DFT results

r²SCAN predicts that Zr2GeSb (R-3m, No. 166) has a mean Bader charge (Zr) of 1.55 e, a mean Bader charge (Ge) of -1.74 e and a mean Bader charge (Sb) of -1.36 e. r2SCAN+rVV10 predicts that C10H4F4O2 (P-1, No. 2) has an electrons per atom (filled shells, F 2p) of 5.2 and a band centre from the valence band top (filled shells, F 2p) of -5.84 eV. r²SCAN predicts that SrNi4Si6 (I-42m, No. 121) has a permittivity at 633 nm (ε1) of 13 and a permittivity at 633 nm (ε2) of 16. r2SCAN with HSE06 band edges gives the bismuth vacancy in BiZn2VO6 (P-1, No. 2) (in the growth regime where the defect forms most readily) a formation energy with Fermi level in mid gap of 3.31 eV. r²SCAN predicts that the (100) surface of AgOF (P21/c) has a surface ionization energy of 8.34 eV. r²SCAN predicts that Hf4Zr2Ga3N3 (C2/c) has a states at Fermi level with spin-orbit coupling of 0.32 per eV per atom. r²SCAN gives Sr2AuZn (P21/m) a states at Fermi level with spin-orbit coupling of 0.58 per eV per atom. r2SCAN+U predicts that LaMo3(BO3)4 (R32, No. 155) has a distance to the next valence band of its spin of 0.00 eV. r2SCAN+rVV10 predicts that DyYGeCl2 (P3m1, No. 156) has a volume of 26.1 Å³/atom. r2SCAN+rVV10 gives amorphous Si0.82Al0.18O0.36N1.03 (remark: a learned potential made the glass) a density of 2.942 g/cm³, a Young's modulus of 204.988 GPa, a mean coordination of the cations of 4.028, a mean bond length of 1.747 Å and a formation energy of -1.558 eV/atom. r²SCAN gives La2Ni16Cu (R3m) a net moment of 0.41 μB/atom. r²SCAN predicts that Ag2MgSiS4 (I-4, No. 82) has a bulk modulus of 63 GPa. r2SCAN+rVV10 shifted to the HSE06 gap predicts that C14H10CuN4O6S2 (P-1, No. 2) has an onset of direct absorption at 1 per μm of 3.92 eV, a calculated onset above band gap of 0.31 eV, an onset of direct absorption at 10 per μm of 4.84 eV, a direct absorption at 589 nm of 0.00 per μm and an efficiency of an ideal solar cell 0.5 μm thick by direct absorption of 0.2 %. WC gives OsGa (Pm-3m, No. 221) (lattice fixed to that of FeGa) (remark: without LO-TO splitting) a top optical phonon of 293 cm-1. r2SCAN+DMFT on the frontier bands at 600 K gives GdFeO3-type YVO3 an instantaneous local moment along one axis by DMFT on the frontier bands of 1.99 μB. LDA predicts that Ca2SiO4 (C2/c) has an energy relative to the Pnma structure of 44.58 meV/atom. r2SCAN0 gives a neutral Na-on-Bi antisite in NaSc2BiO6 (R3) (40-atom cell) a calculated gap between filled and empty levels of 0.000 eV, a net spin moment of the cell of 4 μB and a largest spin moment on one atom of 0.758 μB. r2SCAN+U gives VO2 (Cmcm) a calculated band gap of 0.84 eV. In the lab, VO2 (monoclinic M1, P21/c) shows a band gap of 0.7 eV (approximate, insulating phase below 68 C). MPB, on r2SCAN with the gap of HSE06 gives Mg3ZnTe4 (I-42m, No. 121) a least pitch of two waveguides at 1550 nm of 1765 nm. r²SCAN predicts that Y3Au2Ga (P4/mmm, No. 123) has a resistivity from phonons at 300 K (in the basal plane) of 37.69 μΩ cm, a resistivity from phonons at 300 K (along c) of 48.28 μΩ cm, an electron-phonon coupling constant λ of 0.529 and an electrons' mean free path at 300 K of 4.460 nm. vdW-DF gives Cd2HgS2Te (Imm2, No. 44) (remark: doubtful: it includes the strain energy of another functional's geometry) an energy of formation of -0.46 eV/atom. DD-RSH-CAM predicts that interstitial Mg in CaMg2N2 (P-3m1) (remark: further charges may be stable) has a transition level above valence band (+2/+1) of 3.62 eV, a transition level below conduction band (+2/+1) of 0.06 eV, a transition level above valence band (+1/0) of 3.66 eV and a transition level below conduction band (+1/0) of 0.01 eV. r2SCAN+rVV10 predicts that PbFCl-type NdSF(001) on top of hexagonal MoS2(0001), fit 2 has a work of separation of 0.298 J/m², a shortest distance across of 3.45 Å and an interface dipole of -0.104 eV. r2SCAN with HSE06 band edges predicts that ScGa2 on an AlGaN2(0001) substrate (remark: this method failed its lab check) has an electron barrier of 1.71 eV and a hole barrier of 2.47 eV.